crystal; symmetry; case; theory; remark; phonon thermal conductivity in the a direction inside one 100 nm grain [W/(m·K)]; intragranular κ_lat along the b axis (grain size 100 nm) [W/(m·K)]; κL along c in a single 100 nm grain [W/(m·K)]
BaLa₂PtO₅; P4/mbm; at 600 K; r2SCAN; -; 1.4; 1.4; 1.6
FeTaTe3; P21/m; at 300 K; r2SCAN+rVV10; -; 0.82; 5.1; 2.6
Ca₂Ti₇O₁₆; R-3; at 300 K; r2SCAN; -; 2.6; 2.6; 3.4
MgCoSiO4; Pnma; at 300 K; r2SCAN+U; -; 3.4; 6.3; 6.7
CuAu-ordered CuAlS₂; -; at 300 K; r2SCAN; -; 5.9; 5.9; 2.8
La₆WO₁₂; R-3; at 600 K; r2SCAN; -; 1.7; 1.7; 1.8
Sc4BCl6; Pbam; at 300 K; r2SCAN; "metallic, and in good metals electrons carry most of the heat; the lattice part leaves out scattering by electrons, so may be too high"; 1.3; 1.4; 7.2
AgCrHfS₄; Imma; at 600 K; r2SCAN; -; 1.4; 1.3; 0.82
SrCa₅S₆; C2/m; at 300 K; r2SCAN; -; 6.0; 5.4; 6.2
Al₃AsTe₃; Cm; at 300 K; r2SCAN+rVV10; -; 3.1; 8.0; 3.5
Gd2TeS2; P-3m1; at 300 K; r2SCAN+rVV10; -; 2.6; 2.6; 2.8
Cu₂NiO₄; C2/c; at 300 K; r2SCAN+U; -; 5.0; 5.3; 5.0